DFT results

TiMo2B4 in Immm by DFT-r2SCAN => conventional cell volume (Z = 2) 133.1 Å³
K3Ac2ScS6 in C2/m by r2SCAN+rVV10 => volume of the unit cell 673.7 Å³, number of formula units Z 2, volume per atom 28.07 Å³
GeSe2 in Ibam by PET-MAD-S 1.6+D3(BJ) (machine-learned potential) => unit-cell volume 349.2 Å³, number of formula units Z 4
BaPt2Al2 in P4/nmm by DFT-PBEsol => unit cell volume (10 atoms) 206.0 Å³, volume per atom 20.60 Å³
La2Ru2PbSi in P4mm by HSE12s+SOC => volume of the unit cell 141.4 Å³, number of atoms in the cell 6, volume per atom 23.56 Å³
LaGe5 in Immm by DFT (LDA) => unit cell volume (Z = 2) 242.3 Å³
ordered Ba2Sn0.5Ge0.5Se0.5S3.5 in P1 by DFT-r2SCAN => unit-cell volume 414.0 Å³, number of atoms in the cell 14
Pd3Se2 in R32 by rev-vdW-DF2 => conventional cell volume (hexagonal axes) 288.3 Å³, number of atoms in the cell 15
Nb2TiGe2 in P4/mbm by SevenNet-0 (machine-learned potential) => unit-cell volume 170.7 Å³, number of atoms in the cell 10
Ba3CaN2O in P4/mmm by DFT-PBEsol => unit-cell volume 166.7 Å³, number of formula units Z 1
SnSiGeO6 in P1 by SevenNet-l3i5 (machine-learned potential) => unit cell volume 136.4 Å³, number of formula units Z 1
η-TiNi3 by r2SCAN+rVV10 => cell volume V (Z = 4) 180.5 Å³, volume per atom 11.28 Å³
ZrAgAl2 in P4/mmm by SCAN => cell volume V (4 atoms) 69.61 Å³, volume per atom 17.40 Å³
Ta4NbMo in C2/m by DFT-r2SCAN => unit-cell volume 210.6 Å³, number of formula units Z 2, volume per atom 17.55 Å³
CaCrF6 in R-3m by DFT-r2SCAN => cell volume (hexagonal axes) 277.0 Å³, number of formula units Z 3
ScRh3C in Pm-3m by GAM => volume of the unit cell 68.38 Å³, number of atoms in the cell 5
K4AgAuBi2 in C2/m by DFT-r2SCAN => unit cell volume 566.8 Å³, number of atoms in the cell 16
CoNb in P4/mmm by DFT-HSE06 => volume of the unit cell (Z = 1) 27.28 Å³, volume per atom 13.64 Å³
Y4SnSbS2 in P2/m by DFT-HSE06 => unit cell volume 203.0 Å³, number of formula units Z 1, volume per atom 25.37 Å³
Y2ScMg in P4/mmm by DFT-r2SCAN => unit cell volume (Z = 1) 114.4 Å³
Al5PAs3Sb in Imm2 by PET-MAD-S 1.6+D3(BJ) (machine-learned potential) => unit cell volume 465.8 Å³, number of formula units Z 2, volume per atom 23.29 Å³
Zr6ON2 in Pnnm by DFT-r2SCAN => cell volume 290.0 Å³, number of atoms in the cell 18, volume per atom 16.11 Å³
Au3Cu in I4/mmm by DFT-PBEsol => unit cell volume (8 atoms) 125.8 Å³
Mo2Ga2C in P-3m1 by DFT-r2SCAN => cell volume 71.15 Å³, number of atoms in the cell 5